Calculated properties

We ran optB86b-vdW on Ag2AlGaO4 in P2/m and found that its effective mass of electrons is 0.40 mₑ.

We ran r2SCAN+U shifted to the HSE06 gap on La2CoO5 in P1 and found that its index of refraction at 589 nm along a principal axis tilted 19° from a is 2.53, its refractive index at 589 nm in a direction 18° from the b axis is 2.54 and its 589 nm refractive index for polarization 11° off the c-axis is 2.73.